Calculated properties

In3Sn2 (R-3m) was studied in r2SCAN, where its ρλ product along the least favorable axis equals 8.96 ×10⁻¹⁶ Ω m². Ti4Mn3Al (P4/mmm) was studied in r2SCAN, where its average Bader volume per Ti atom equals 10.8 Å3, its average Bader volume per Mn atom equals 17.4 Å3 and its average Bader volume per Al atom equals 18.7 Å3.